Calculated properties

## NbNi (P4/nmm)
DFT (PBEsol) results
lowest ω_opt(Γ) (< 0 if imaginary): 161.7 cm-1

## Ag2TlPO4 (I-42m), on the lattice of Na2TlPO4
DFT (r2SCAN) results
lowest ω_opt(Γ) (< 0 if imaginary): -45.31 cm-1